[rigid-ion Morse (force field)] TiGe3O8 (space group C2/m): cell volume V (24 atoms) = 231.8 Å³
[r2SCAN+U] Co2Fe3W(PO4)6 (space group R3): unit cell volume (hexagonal axes) = 1317 Å³, number of formula units Z = 3
[r2SCAN+rVV10] RhNi2Al3 (space group P-3m1): unit-cell volume = 73.57 Å³, number of atoms in the cell = 6
[optPBE-vdW] KBr2 (space group R-3m): volume of the conventional unit cell (hexagonal axes, 18 atoms) = 793.2 Å³, volume per atom = 44.07 Å³